Calculated properties

Compound & Space group & Theory & Remark & Net moment per formula unit [μB] \\
\hline
B1 chromium(III) nitride & - & HSE06 & not the ground state & 3.00 \\
Mg2Mn2N & P4/mmm & LDA & not the ground state & 5.08 \\